When C₃Mo₂Ta₂ (R3̄m, rhombohedral) is calculated with r2SCAN, the unit cell volume (hexagonal axes) is 246.3 Å³, the number of formula units Z is 3 and the volume per atom is 11.73 Å³.

When Co₂Fe₂YZr (Imm2, orthorhombic) is calculated with MACE-MPA-0 (machine-learned potential), the unit cell volume (Z = 2) is 180.6 Å³ and the volume per atom is 15.05 Å³.

We ran MS2 on post-perovskite CaO₃Pt and found that its unit cell volume (Z = 4) is 228.2 Å³.

When ZrTi2NbSi8 (Pmm2) is calculated with rSCAN, the unit cell volume (12 atoms) is 180.0 Å³ and the volume per atom is 15.00 Å³.